## Ti₆In₂CO [Fm3̄m]
r2SCAN results
plasma frequency: 1.04 eV
rms Fermi velocity: 1.21 ×10⁵ m/s
resistivity times mean free path: 60.4 ×10⁻¹⁶ Ω m²

## FeNi [P-6m2]
r2SCAN results
plasma frequency: 6.48 eV
rms Fermi velocity: 5.37 ×10⁵ m/s
resistivity times mean free path: 7.62 ×10⁻¹⁶ Ω m²
lowest plasma frequency: 5.72 eV
highest plasma frequency: 6.83 eV
resistivity times mean free path along best axis: 6.68 ×10⁻¹⁶ Ω m²